With DFT-r2SCAN, we obtain for intermetallic Y3Ru2 in P63/m, No. 176 a dip position in the reflection spectrum of 530 nm and a R at the reflectance dip of 54 %.
With DFT-r2SCAN, we obtain for intermetallic MgTaNi4 in F-43m, No. 216 a dip position in the reflection spectrum of 560 nm and a R at the reflectance dip of 51 %.
With DFT-r2SCAN, we obtain for the strontium zinc platinum oxide Sr2ZnPtO6 in R-3, No. 148 a dip position in the reflection spectrum of 550 nm and a R at the reflectance dip of 9 %.
With DFT-r2SCAN, we obtain for SrAuGa2Al in Imm2 a dip position in the reflection spectrum of 440 nm and a R at the reflectance dip of 52 %.
Calculations on intermetallic Y6Ni13Al4 in Im-3m, No. 229 with DFT-r2SCAN yield a dip position in the reflection spectrum of 390 nm and a R at the reflectance dip of 48 %.
With DFT-r2SCAN, we obtain for ScHf2Ru3 in P4/mmm a dip position in the reflection spectrum of 460 nm and a R at the reflectance dip of 43 %.
Calculations on intermetallic Ca2Cu3Ga6 in P-62m, No. 189 with DFT-r2SCAN yield a dip position in the reflection spectrum of 390 nm and a R at the reflectance dip of 50 %.
Calculations on Y5RhTe4 in I4/mmm with r2SCAN+rVV10 yield a dip position in the reflection spectrum of 680 nm and a R at the reflectance dip of 21 %.
With DFT-r2SCAN, we obtain for intermetallic Ni2ZnIn2 in Immm, No. 71 a dip position in the reflection spectrum of 460 nm and a R at the reflectance dip of 46 %.
Calculations on the yttrium nickel gold carbide Y2NiAuC in P4/mmm, No. 123 with DFT-r2SCAN yield a dip position in the reflection spectrum of 520 nm and a R at the reflectance dip of 43 %.
With DFT-r2SCAN, we obtain for the calcium palladium silicide CaPdSi in Pnma, No. 62 a dip position in the reflection spectrum of 510 nm and a R at the reflectance dip of 33 %.
Calculations on intermetallic Li3YBi2 in P-3m1, No. 164 with DFT-r2SCAN yield a dip position in the reflection spectrum of 500 nm and a R at the reflectance dip of 40 %.
Calculations on Sr2Ni4GeSi in P-3m1, No. 164 with DFT-r2SCAN yield a dip position in the reflection spectrum of 580 nm and a R at the reflectance dip of 43 %.
Calculations on Sr2Rh3PtBi4 in P-4m2 with r2SCAN+rVV10 yield a dip position in the reflection spectrum of 420 nm and a R at the reflectance dip of 31 %.
With DFT-r2SCAN, we obtain for Ti3ZnC2 MAX phase a dip position in the reflection spectrum of 650 nm and a R at the reflectance dip of 37 %.
With DFT-r2SCAN, we obtain for SrTaIr2Al in I-4m2 a dip position in the reflection spectrum of 510 nm and a R at the reflectance dip of 41 %.
With DFT-r2SCAN, we obtain for intermetallic SrAu3Ga in P63/mmc, No. 194 a dip position in the reflection spectrum of 620 nm and a R at the reflectance dip of 56 %.
With DFT-r2SCAN, we obtain for intermetallic Eu3Ni4Ga4 in I-43m, No. 217 a dip position in the reflection spectrum of 670 nm and a R at the reflectance dip of 45 %.
With r2SCAN+rVV10, we obtain for TiSiTe in P4/nmm, No. 129 a dip position in the reflection spectrum of 490 nm and a R at the reflectance dip of 41 %.
With r2SCAN+rVV10, we obtain for intermetallic PdBi2 in I4/mmm, No. 139 a dip position in the reflection spectrum of 580 nm and a R at the reflectance dip of 59 %.
Calculations on intermetallic HfZr2Pd5 in Pbam, No. 55 with DFT-r2SCAN yield a dip position in the reflection spectrum of 420 nm and a R at the reflectance dip of 42 %.
Calculations on KY2Ti2O5S2 in P4/mmm, No. 123 with DFT-r2SCAN yield a dip position in the reflection spectrum of 660 nm and a R at the reflectance dip of 8 %.
Calculations on the potassium cobalt bromide K2CoBr6 in R-3m, No. 166 with r2SCAN+U+rVV10 yield a dip position in the reflection spectrum of 680 nm and a R at the reflectance dip of 2 %.
With r2SCAN+rVV10, we obtain for Cs2Hg2SnI4 in I4/mmm a dip position in the reflection spectrum of 740 nm and a R at the reflectance dip of 22 %.
With DFT-r2SCAN, we obtain for intermetallic Sc4RuGa3 in Pmm2, No. 25 a dip position in the reflection spectrum of 470 nm and a R at the reflectance dip of 44 %.
Calculations on the hafnium nitride HfN in P63/mmc, No. 194 with DFT-r2SCAN yield a dip position in the reflection spectrum of 520 nm and a R at the reflectance dip of 27 %.
Calculations on intermetallic BaMgPdSn2 in I-4m2, No. 119 with DFT-r2SCAN yield a dip position in the reflection spectrum of 410 nm and a R at the reflectance dip of 35 %.
With DFT-r2SCAN, we obtain for the lanthanum tin germanide LaSnGe in Cmcm, No. 63 a dip position in the reflection spectrum of 470 nm and a R at the reflectance dip of 44 %.
With DFT-r2SCAN, we obtain for intermetallic ScCu3Zn9 in C2/m, No. 12 a dip position in the reflection spectrum of 470 nm and a R at the reflectance dip of 53 %.
With DFT-r2SCAN, we obtain for BaAlGe3 in Fmm2 a dip position in the reflection spectrum of 690 nm and a R at the reflectance dip of 51 %.
Calculations on intermetallic Ti2Fe3Ir in P63/mmc, No. 194 with DFT-r2SCAN yield a dip position in the reflection spectrum of 390 nm and a R at the reflectance dip of 50 %.
Calculations on intermetallic Ni4RhAl5 in P4/mmm, No. 123 with DFT-r2SCAN yield a dip position in the reflection spectrum of 570 nm and a R at the reflectance dip of 36 %.